Calculated properties

1. S1 Se1 Sn5 Te3 [I4mm]: DFT (LDA) unit cell volume 570.9 Å³, number of formula units Z 2
2. Nb3 Te4 [P6_3/m]: DFT-r2SCAN unit cell volume 370.1 Å³, number of atoms in the cell 14
3. Co4 Nb1 Ti1 [R-3m]: MACE-MPA-0 (machine-learned potential) cell volume V (hexagonal axes) 454.3 Å³, number of atoms in the cell 36
4. Al1 In1 O4 Zn1 [Imma]: DFT-PBEsol unit-cell volume (28 atoms) 310.0 Å³, volume per atom 11.07 Å³
5. Ca3 Ge2 In3 Rh1 [P-62m]: MACE-MPA-0 (machine-learned potential) volume of the unit cell (9 atoms) 209.1 Å³
6. Mo2 S3 Se3 Ti1 [Cm]: r²SCAN+D3(BJ) unit cell volume 351.4 Å³, number of formula units Z 2
7. Ge(SO4)2 [C2/c]: r²SCAN+rVV10 conventional cell volume 564.5 Å³, number of formula units Z 4
8. Hf2CSb [P63/mmc]: DFT-r2SCAN unit cell volume (Z = 2) 138.8 Å³
9. fcc Fe: DFT-PBE (remark: not the ground state) unit cell volume (4 atoms) 42.18 Å³
10. Cu3 Mg2 Si1 [P4_132]: DFT-r2SCAN cell volume (24 atoms) 335.8 Å³, volume per atom 13.99 Å³
11. Al1 N2 Zr4 [Cmcm]: DFT-r2SCAN cell volume 443.5 Å³, number of formula units Z 4
12. Al2 Ga2 P1 Sb3 [Amm2]: DFT (LDA) cell volume V 414.4 Å³, number of formula units Z 2
13. Mg4SnGeO8 [F-43m]: DFT-r2SCAN volume of the unit cell 597.5 Å³, number of formula units Z 4, volume per atom 10.67 Å³
14. LiNi3 [Pm-3m]: DFT (LDA) (remark: doubtful) conventional cell volume 39.81 Å³, number of atoms in the cell 4, volume per atom 9.954 Å³
15. Al1 As1 In4 P4 [R3m]: DFT-r2SCAN unit cell volume (hexagonal axes) 754.2 Å³, number of formula units Z 3
16. B1 Sc2 [P-3m1]: rVV10 conventional cell volume (3 atoms) 58.15 Å³
17. Li3 P1 S4 [Pmn2_1]: DFT-r2SCAN volume of the conventional unit cell (Z = 2) 314.9 Å³, volume per atom 19.68 Å³
18. As4 Be1 Cd1 Ge2 [I-4]: DFT-HSE06 unit cell volume 358.7 Å³, number of atoms in the cell 16
19. Cs2 In9 Rb1 [I-4m2]: DFT-r2SCAN volume of the conventional unit cell (Z = 2) 852.2 Å³
20. Ba1 Nb4 O6 [P4/mmm]: DFT-r2SCAN cell volume V (Z = 1) 144.4 Å³, volume per atom 13.13 Å³
21. Al1 Ga1 O3 [R32]: MS1 unit cell volume (hexagonal axes) 274.5 Å³, number of formula units Z 6
22. Co1 Cu2 O5 Si1 [C2/m]: PET-OMat-S (machine-learned potential) volume of the conventional unit cell 423.3 Å³, number of formula units Z 4
23. Hf1 O8 Si1 Sn2 [C2/m]: DFT-PBEsol unit cell volume 265.5 Å³, number of atoms in the cell 24
24. C1 Si6 Sn1 [Cm]: DFT-r2SCAN cell volume (16 atoms) 296.7 Å³, volume per atom 18.54 Å³